We ran GGA-PBEsol on RbLiSnBrCl$_{5}$ [P1, no. 1] and found that its energy of mixing from RbLiSnCl6 and RbLiSnBr6 in the P312 structure is -0.441 meV/atom.